Simulation summary

At the hybrid DFT (HSE06) level, monoclinic nickel iridium fluoride NiIr2F8 (space group C2/m, monoclinic) shows a calculated minimum vertical gap between the valence and conduction bands of 1.73 eV. According to HSE12+SOC, L12 Ir3V (external pressure of 9 GPa) (remark: without LO-TO splitting) has a maximum zone-center phonon frequency (no LO-TO splitting) of 209 1/cm. According to r²SCAN+rVV10 with HSE06 band edges, the YTaO4(010)/BaCu2S2(100) heterojunction has a valence band discontinuity ΔEv (positive if higher in YTaO4) of -3.66 eV and a conduction band discontinuity ΔEc (positive if higher in YTaO4) of -0.05 eV. At the DFT (r2SCAN) level, rhombohedral strontium aluminum arsenide Sr14Al8As3 (space group R-3, rhombohedral) shows an electronic density of states at the Fermi level N(EF) of 0.31 per eV per atom. At the r²SCAN+rVV10 level, cubic Ca3AsBr3 (space group Pm-3m, cubic) shows a n(As 4s) per atom summed over filled states of 1.8, an arsenic 4s band centre (filled states only, valence band top at zero) of -9.09 eV, a n(As 4p) per atom summed over filled states of 5.1, an arsenic 4p band centre (filled states only, valence band top at zero) of -0.87 eV, a n(Br 4p) per atom summed over filled states of 5.7 and a bromine 4p band centre (filled states only, valence band top at zero) of -4.02 eV. At the rVV10 level, epsilon-InSe (space group P-6m2) (+2.25% shear strain between [1-100] and [0001]) shows a lowest q = 0 optical phonon frequency ν_opt (minus sign if imaginary) of 18.05 1/cm. At the r²SCAN+rVV10 level, tetragonal Au4Ba2GeSb3 (space group P-4m2, tetragonal) shows an intensity reflection coefficient at 450 nm of 48 %, an intensity reflection coefficient at 550 nm of 49 %, an intensity reflection coefficient at 633 nm of 46 % and an intensity reflection coefficient at 650 nm of 46 %. At the DFT (r2SCAN) level, monoclinic rubidium silver yttrium fluoride RbAgYF5 (space group C2/c, monoclinic) shows an energy offset between the first and second valence bands of 0.00 eV. At the r²SCAN+rVV10 level, triclinic CeSe4Br6 (space group P-1, triclinic) shows a distance to the convex hull of 14 meV atom⁻¹, a cohesive energy Ec of 3.02 eV atom⁻¹ and a mass density of 4.39 g/cc. At the HSE06 + spin-orbit coupling level, holes in B2 BaTe shows a Seebeck coefficient at 300 K and a carrier concentration of 1e+18 cm⁻³ of 473 μV/K, a Seebeck coefficient at 300 K and a carrier concentration of 1e+19 cm⁻³ of 279 μV/K, a Seebeck coefficient at 300 K and a carrier concentration of 1e+20 cm⁻³ of 119 μV/K and a Seebeck coefficient at 300 K and a carrier concentration of 1e+21 cm⁻³ of 43 μV/K. At the r²SCAN, against HSE06's band edges level, a vanadium dopant on a Ti site in rhombohedral magnesium titanium nitride MgTiN2 (space group R-3m, rhombohedral) shows a donor transition level below the conduction band minimum of 0.25 eV, an acceptor transition level relative to the valence band maximum of 1.12 eV and a trap depth of the deepest defect level, relative to the nearest band edge of 0.25 eV. According to DFT (r2SCAN), the In 3d core level of orthorhombic barium indium oxide Ba4In6O13 (space group Iba2, orthorhombic) (reference: indium, in space group 139) has a core-electron binding energy (CEBE) measured from the VB top of 443.57 eV, a core-level shift of -0.33 eV, an initial-state contribution to the core-level shift of -1.93 eV and a BE shift due to core-hole screening of 1.59 eV. According to DFT (r2SCAN), rhombohedral strontium technetium oxide SrTc2O8 (space group R-3, rhombohedral) (evaluated at temperature T = 300 K) has a Λ_median of heat-carrying phonons of 7.7 nm and a median vg of heat-carrying phonons of 2.3 km/s. According to PBEsol+DMFT at 600 K with a fixed double counting, tetragonal Co7Sm5BH9 (space group P4/nmm, tetragonal) (double counting: fixed, bands: pbesol, kelvin: 600) (remark: 4f levels left out) has a smaller of the magnetic-ion shares of the valence and conduction band edge states in DMFT, taken as 0 when no gap exists or a wide band sets it of 0.00 %. At the DFT (PBEsol) level, tetragonal Na2GeMoN4 (space group I-4, tetragonal) shows a volume of 14 Å^3/atom. At the r²SCAN+rVV10 level, P4/mmm TiAlN2(001) [rock salt (100)] on P41212 Ti5Si4(001) shows a work of interfacial separation of 3.03 J m-2, a smallest cross-interface atomic separation of 1.98 Å and an interfacial contact potential of -1.87 eV.